Simulation summary

At the r²SCAN level, As4Zr7 (C2/m) shows a Zr 4d orbital occupancy per atom of 3.2, a DOS-weighted average of E − EF over occupied Zr 4d states of -1.92 eV, an As 4s orbital occupancy per atom of 1.5, a DOS-weighted average of E − EF over occupied As 4s states of -11.68 eV, an As 4p orbital occupancy per atom of 3.7 and a DOS-weighted average of E − EF over occupied As 4p states of -3.83 eV.
At the r2SCAN+rVV10 level, C13H15FN2O3 (P-1) shows a C 2p orbital occupancy per atom of 2.8, a carbon 2p band centre (filled states only, valence band top at zero) of -4.68 eV, a H 1s orbital occupancy per atom of 0.7, a hydrogen 1s band centre (filled states only, valence band top at zero) of -5.07 eV, an O 2p orbital occupancy per atom of 4.5 and an oxygen 2p band centre (filled states only, valence band top at zero) of -3.05 eV.
According to r2SCAN+rVV10, Cl6CsHg2Li (R-3) has a Cs 5p orbital occupancy per atom of 6.0, a cesium 5p band centre (filled states only, valence band top at zero) of -6.43 eV, a Hg 5d orbital occupancy per atom of 10, a mercury 5d band centre (filled states only, valence band top at zero) of -5.02 eV, a Cl 3p orbital occupancy per atom of 5.6 and a chlorine 3p band centre (filled states only, valence band top at zero) of -1.50 eV.
According to r²SCAN, MgRh2Sc4 (R-3m) has a Sc 3d orbital occupancy per atom of 1.8, a DOS-weighted average of E − EF over occupied Sc 3d states of -1.84 eV, a Rh 4d orbital occupancy per atom of 8.5 and a DOS-weighted average of E − EF over occupied Rh 4d states of -2.84 eV.
According to r²SCAN, Co6Ge4Sc (P-6m2) has a Ge 4p orbital occupancy per atom of 3.1 and a DOS-weighted average of E − EF over occupied Ge 4p states of -4.00 eV.
According to r2SCAN+rVV10, Ba5OS4 (I4) has a Ba 5p orbital occupancy per atom of 6.0, a barium 5p band centre (filled states only, valence band top at zero) of -11.46 eV, an O 2p orbital occupancy per atom of 5.4, an oxygen 2p band centre (filled states only, valence band top at zero) of -0.66 eV, a S 3p orbital occupancy per atom of 5.5 and a sulfur 3p band centre (filled states only, valence band top at zero) of -0.78 eV.
According to r²SCAN, Cu5Pd6Y (Cmmm) has an Y 4d orbital occupancy per atom of 2.1, a DOS-weighted average of E − EF over occupied Y 4d states of -3.02 eV, a Pd 4d orbital occupancy per atom of 9.4, a DOS-weighted average of E − EF over occupied Pd 4d states of -2.76 eV, a Cu 3d orbital occupancy per atom of 9.8 and a DOS-weighted average of E − EF over occupied Cu 3d states of -2.21 eV.
According to r²SCAN, La3Pd4Zn2 (C2/m) has a La 5d orbital occupancy per atom of 2.2, a DOS-weighted average of E − EF over occupied La 5d states of -2.39 eV, a La 4f orbital occupancy per atom of 0.2, a DOS-weighted average of E − EF over occupied La 4f states of -2.17 eV, a Pd 4d orbital occupancy per atom of 9.3 and a DOS-weighted average of E − EF over occupied Pd 4d states of -3.22 eV.
At the r2SCAN+U level, F9Mn2SnTl3 (P-3m1) shows a Sn 5s orbital occupancy per atom of 1.8, a tin 5s band centre (filled states only, valence band top at zero) of -3.81 eV, a Sn 5p orbital occupancy per atom of 0.7, a tin 5p band centre (filled states only, valence band top at zero) of -5.74 eV, a F 2p orbital occupancy per atom of 5.7 and a fluorine 2p band centre (filled states only, valence band top at zero) of -4.68 eV.
According to r2SCAN+rVV10, La6Te8Y (Fm-3m) has a Te 5p orbital occupancy per atom of 4.4 and a DOS-weighted average of E − EF over occupied Te 5p states of -3.76 eV.
At the r²SCAN level, BaGaZn2 (R-3m) shows a Ga 4p orbital occupancy per atom of 3.6 and a DOS-weighted average of E − EF over occupied Ga 4p states of -2.61 eV.
According to r²SCAN, As3Ca2InPd4 (P-4m2) has a Pd 4d orbital occupancy per atom of 9.3, a DOS-weighted average of E − EF over occupied Pd 4d states of -3.35 eV, an In 5s orbital occupancy per atom of 1.2, a DOS-weighted average of E − EF over occupied In 5s states of -5.83 eV, an In 5p orbital occupancy per atom of 2.1 and an As 4s orbital occupancy per atom of 1.7.
At the r2SCAN+rVV10 level, C10H6Cl4GaNSe2 (P-1) shows a Ga 4p orbital occupancy per atom of 0.9, a gallium 4p band centre (filled states only, valence band top at zero) of -3.29 eV, a C 2p orbital occupancy per atom of 2.8, a carbon 2p band centre (filled states only, valence band top at zero) of -4.87 eV, a Se 4p orbital occupancy per atom of 3.4 and a selenium 4p band centre (filled states only, valence band top at zero) of -3.55 eV.
According to r²SCAN, Al4Ba2In3Sn (P-4m2) has a Ba 5p orbital occupancy per atom of 6.0, a DOS-weighted average of E − EF over occupied Ba 5p states of -14.17 eV, an In 5s orbital occupancy per atom of 1.1, a DOS-weighted average of E − EF over occupied In 5s states of -6.08 eV, an In 5p orbital occupancy per atom of 2.5 and a DOS-weighted average of E − EF over occupied In 5p states of -2.92 eV.
According to r2SCAN+rVV10, Ba6Br2ISb3 (C2/m) has a Ba 5p orbital occupancy per atom of 6.0, a barium 5p band centre (filled states only, valence band top at zero) of -13.28 eV, a Sb 5s orbital occupancy per atom of 1.8, an antimony 5s band centre (filled states only, valence band top at zero) of -7.27 eV, a Sb 5p orbital occupancy per atom of 5.0 and an antimony 5p band centre (filled states only, valence band top at zero) of -0.45 eV.
According to r2SCAN+U, F5MnZn (P2_1/c) has a Zn 3d orbital occupancy per atom of 9.9, a zinc 3d band centre (filled states only, valence band top at zero) of -3.76 eV, a Mn 3d orbital occupancy per atom of 4.7, a manganese 3d band centre (filled states only, valence band top at zero) of -3.24 eV, a F 2p orbital occupancy per atom of 5.7 and a fluorine 2p band centre (filled states only, valence band top at zero) of -3.43 eV.